Calculated properties

Li2CdCl4 (Pc) | r2SCAN+rVV10 | magnetic moment per formula unit 0.00 μB
tetragonal Co1 Fe1 Mn1 (I4mm) | r2SCAN meta-GGA | total spin moment 7.09 μB/formula unit
hexagonal Be3 F9 Mn1 Rb1 (P-6c2) | r2SCAN meta-GGA (remark: another spin order may be lower) | net magnetic moment 5.00 μB per formula unit
tetragonal C5 Nb4 V1 (I4/m) | r2SCAN meta-GGA | total magnetic moment 0.00 μB per formula unit
triclinic K2MgMo2O8·2H2O (P-1) | r2SCAN+rVV10 | magnetic moment 0.00 μB per formula unit
rhombohedral Ga1 Sn1 Te1 (R-3m) | r2SCAN+rVV10 | magnetic moment per formula unit 0.00 μB
orthorhombic Ag1 Cd1 O4 V1 (Cmcm) | r2SCAN+rVV10 | magnetic moment per formula unit 0.00 μB
CoSO4 (Cmcm) | r2SCAN+U | magnetic moment per formula unit 0.00 μB